DFT results

With HSE06, with r²SCAN's spin-orbit correction, we obtain for Bi2Mg9Te6 [I2_13] (light: 520, lifetime: 1, gap: HSE06, bands: semilocal) a calculated band gap in the cell of 1.75 eV.